{"formula": "rhombohedral At1 Li1 Mg2 O6", "sg": "R3", "xc": "r2SCAN", "NN At–O separation [Å]": 1.99, "NN Li–O separation [Å]": 2.02, "NN Mg–O separation [Å]": 2.04}
{"formula": "ScAgGa2", "sg": "Cmcm", "xc": "r2SCAN", "first-neighbor distance r(Ga–Ga) [Å]": 2.49, "NN Ag–Ga separation [Å]": 2.65, "NN Sc–Ga separation [Å]": 2.91}
{"formula": "triclinic O8 Ra3 Ti3", "sg": "P-1", "xc": "r2SCAN+U", "NN Ti–O separation [Å]": 1.86, "NN Ra–O separation [Å]": 2.85}
{"formula": "tetragonal ordered Mg0.25Hg0.5Cd0.25S", "sg": "I-42m", "xc": "r2SCAN+rVV10", "NN Mg–S separation [Å]": 2.44, "NN Cd–S separation [Å]": 2.53, "NN Hg–S separation [Å]": 2.55}
{"formula": "monoclinic As2 Bi1 Se1 Y4", "sg": "P2/m", "xc": "r2SCAN+rVV10", "NN Y–As separation [Å]": 2.87, "NN Y–Se separation [Å]": 3.01, "NN Y–Bi separation [Å]": 3.05}
{"formula": "rhombohedral Na1 S2 Sc1", "sg": "R-3m", "xc": "r2SCAN", "NN Sc–S separation [Å]": 2.60, "NN Na–S separation [Å]": 2.86}
{"formula": "monoclinic Ga1 Sc5", "sg": "Cm", "xc": "r2SCAN", "NN Sc–Ga separation [Å]": 2.83}
{"formula": "triclinic C16H14S2", "sg": "P-1", "xc": "r2SCAN+rVV10", "NN C–H separation [Å]": 1.09, "first-neighbor distance r(C–C) [Å]": 1.56, "NN C–S separation [Å]": 1.77}